Computed values

r2SCAN with HSE06 band edges run on Ba2CaO6W in I4/m, Li_Ca center finished: emission linewidth at 300 K for electron capture by the 0 charge state = 0.72 eV
DFT-LDA run on CoMoPt2 in P4/mmm finished: total magnetic moment per atom = 0.16 μB/atom